r²SCAN+rVV10 with HSE06 band edges gives a monoclinic MoO2 (010)/BaCO3 (001) Schottky contact (remark: this method failed a lab check: a barrier's change between two metals on one substrate) an electron barrier of 5.20 eV and a hole barrier of 1.07 eV.
r²SCAN+rVV10 with HSE06 band edges predicts that a K (110) coating on ZnF2 (110) has an electron barrier of 0.08 eV.
r²SCAN+rVV10 with HSE06 band edges gives the Ir (110)–WS2 monolayer interface (remark: this method failed a lab check: a barrier's change between two contacts, against spectra) an electron barrier of 0.984 eV and a hole barrier of 1.08 eV.
r²SCAN with HSE06 band edges predicts that a Ca2N/β-Ga2O3 (010) Schottky contact (remark: this method failed its lab check) has an electron barrier of -0.18 eV and a hole barrier of 4.37 eV.
r²SCAN+rVV10 with HSE06 band edges gives monolayer MoSSe (S side down) on ZrSiS (remark: this method failed a lab check: a barrier's change between two contacts, against spectra) an electron barrier of 0.56 eV and a hole barrier of 1.388 eV.
r²SCAN+rVV10 with HSE06 band edges predicts that Im-3m Mo(100) on Fm-3m LiF(100) (remark: this method failed a lab check: a barrier's change between two metals on one substrate) has an electron barrier of 4.54 eV and a hole barrier of 7.31 eV.
r²SCAN+rVV10 with HSE06 band edges predicts that a V (110) coating on ThO2 (111) has an electron barrier of 1.67 eV.
r²SCAN+rVV10 with HSE06 band edges predicts that a TmTl (100)/Cu3VSe4 (100) Schottky contact (remark: this method failed a lab check: a barrier's change between two metals on one substrate; 4f levels left out) has an electron barrier of 0.54 eV and a hole barrier of 1.15 eV.
r²SCAN+rVV10 with HSE06 band edges gives Fm-3m TaN(100) on P41212 SiO2(001) (remark: this method failed a lab check: a barrier's change between two metals on one substrate) an electron barrier of 3.15 eV and a hole barrier of 4.40 eV.
r²SCAN with HSE06 band edges predicts that a TaSi2/AlSb (110) Schottky contact (remark: this method failed a lab check: a barrier's change between two contacts on one III–V crystal; this method failed a lab check: a barrier's change between two nitrides or other such compounds on Si or Ge) has an electron barrier of 0.91 eV and a hole barrier of 0.66 eV.
r²SCAN with HSE06 band edges predicts that a Zn/GaSb (110) Schottky contact (remark: this method failed a lab check: a barrier's change between two contacts on one III–V crystal; this method failed a lab check: a barrier's change between two nitrides or other such compounds on Si or Ge) has an electron barrier of 0.456 eV and a hole barrier of 0.0810 eV.
r²SCAN with hybrid band edges predicts that an a-Si0.6Y0.4O1.54N0.17 gate dielectric on 4H-SiC (remark: a learned potential made the glass; this method failed a lab check: barrier for electrons) has an electron barrier of 1.61 eV.
r²SCAN+rVV10 with HSE06 band edges predicts that a Mg (0001) coating on MgF2 (110) has an electron barrier of 2.03 eV.
r²SCAN+rVV10 with HSE06 band edges gives a Ti2AlN (0001)/ZnSb2O6 (101) Schottky contact (remark: this method failed a lab check: a barrier's change between two metals on one substrate) an electron barrier of -0.305 eV and a hole barrier of 3.12 eV.
r²SCAN+rVV10 with HSE06 band edges gives a Sb2Te (0001)/CaHCl (001) Schottky contact (remark: this method failed a lab check: a barrier's change between two metals on one substrate) an electron barrier of 2.05 eV and a hole barrier of 2.87 eV.
r²SCAN with HSE06 band edges predicts that a LaZn/InAlAs2 (110) Schottky contact (remark: this method failed its lab check) has an electron barrier of 0.33 eV and a hole barrier of 1.03 eV.
r²SCAN+rVV10 with HSE06 band edges gives a TaSi2 (0001)/TmN (100) Schottky contact (remark: this method failed a lab check: a barrier's change between two metals on one substrate; 4f levels left out) an electron barrier of -0.24 eV and a hole barrier of 1.17 eV.
r²SCAN with HSE06 band edges predicts that C49-TiSi2 on InGaAs2(110) (remark: this method failed a lab check: a barrier's change between two contacts on one III–V crystal; this method failed a lab check: a barrier's change between two nitrides or other such compounds on Si or Ge) has an electron barrier of 0.185 eV and a hole barrier of 0.334 eV.
r²SCAN with HSE06 band edges gives a Sc3RuC4/ZnO (0001) Schottky contact (remark: this method failed its lab check) an electron barrier of -0.77 eV and a hole barrier of 3.27 eV.
r²SCAN+rVV10 with HSE06 band edges gives Fd-3m YIr2(100) on R-3m SnSb2Te4(0001) (remark: this method failed a lab check: a barrier's change between two metals on one substrate) an electron barrier of 0.297 eV and a hole barrier of -0.0788 eV.
r²SCAN+rVV10 with HSE06 band edges predicts that a PdCoO2 (01-12)/Zn2SnO4 (100) [spinel (110)] Schottky contact (remark: this method failed a lab check: a barrier's change between two metals on one substrate) has an electron barrier of 0.49 eV and a hole barrier of 2.32 eV.
r²SCAN+rVV10 with HSE06 band edges predicts that a Ni (001) coating on LaScO3 (001) has an electron barrier of 2.28 eV.
r²SCAN+rVV10 with HSE06 band edges gives an Au (110)/CuInSe2 (110) Schottky contact (remark: this method failed a lab check: a barrier's change between two metals on one substrate) an electron barrier of 0.106 eV and a hole barrier of 0.636 eV. As measured, Au on CuInSe2 (chalcopyrite) has a Schottky barrier for electrons of 0.5 eV (effective barrier height, SXPS) and a Schottky barrier for holes of 0.6 eV (effective barrier height, SXPS).
r²SCAN with hybrid band edges predicts that an a-Ga0.9Ta0.1O1.6 gate dielectric on 4H-SiC (remark: a learned potential made the glass; this method failed a lab check: barrier for electrons) has an electron barrier of -0.779 eV.
r²SCAN+rVV10 with HSE06 band edges predicts that Al(111) on Si-ended La2SiO5(010) (X1 oxyorthosilicate structure) has an electron barrier of 1.30 eV.
r²SCAN+rVV10 with HSE06 band edges gives a ZrRu (100)/CrBr3 (0001) Schottky contact (remark: this method failed a lab check: a barrier's change between two metals on one substrate) an electron barrier of 0.98 eV and a hole barrier of 2.02 eV.
r²SCAN+rVV10 with HSE06 band edges gives Ru(0001) on HfO2(210) (polar orthorhombic hafnia structure) an electron barrier of 2.67 eV.
r²SCAN with HSE06 band edges gives a PtSi/ZnS (110) Schottky contact (remark: this method failed a lab check: a barrier's change between two contacts on one III–V crystal; this method failed a lab check: a barrier's change between two nitrides or other such compounds on Si or Ge) an electron barrier of 1.71 eV and a hole barrier of 1.64 eV.
r²SCAN+rVV10 with HSE06 band edges gives P42/mnm RuO2(100) on I-42d ZnGeP2(110) (remark: this method failed a lab check: a barrier's change between two metals on one substrate) an electron barrier of 0.953 eV and a hole barrier of 0.914 eV.
r²SCAN+rVV10 with HSE06 band edges predicts that a Cr2AlC (0001)/CaO (100) Schottky contact (remark: this method failed a lab check: a barrier's change between two metals on one substrate) has an electron barrier of 1.77 eV and a hole barrier of 3.54 eV.
r²SCAN with HSE06 band edges predicts that a Ti3Rh5/AlAs (110) Schottky contact (remark: this method failed its lab check) has an electron barrier of 0.88 eV and a hole barrier of 1.11 eV.
r²SCAN with HSE06 band edges gives Pb on AlP(001) (remark: this method failed a lab check: a barrier's change between two contacts on one III–V crystal; this method failed a lab check: a barrier's change between two nitrides or other such compounds on Si or Ge) an electron barrier of 1.01 eV and a hole barrier of 1.25 eV.